Task: estimate the r2SCAN meta-GGA result for CoScO3 (R3c).
Answer: cell volume (hexagonal axes) 293.1 Å³ and number of atoms in the cell 30

Task: estimate the r2SCAN meta-GGA result for ZrGa₂ (Fd3̄m).
Answer: volume of the unit cell (Z = 8) 407.8 Å³

Task: estimate the rigid-ion Morse (force field) result for normal spinel magnesium aluminium oxide.
Answer: volume of the unit cell (Z = 8) 525.9 Å³ and volume per atom 9.391 Å³

Q: What does r2SCAN+D3(BJ) give for hexagonal close-packed argon?
A: The unit-cell volume (2 atoms) is 74.26 Å³.

Q: What does r2SCAN meta-GGA give for inverse spinel Cd2SnO4 (Imma)?
A: The conventional cell volume (28 atoms) is 392.1 Å³.

Q: What does PET-OMat-S (machine-learned potential) give for SrPt2As2 (P4/nmm)?
A: The cell volume is 205.3 Å³ and the number of atoms in the cell is 10.

Q: What does r2SCAN meta-GGA give for La₂Rh₄GeSb₃ (P4̄m2)?
A: The conventional cell volume is 210.0 Å³ and the number of formula units Z is 1.

Task: estimate the DFT (PBEsol) result for HfPtSi (Pnma).
Answer: conventional cell volume 189.4 Å³ and number of atoms in the cell 12